Calculated properties

1. cubic WO₃ in Pm3̄m: r2SCAN + spin-orbit coupling coefficient α of the linear-in-k spin splitting in the conduction band 0.00 eV Å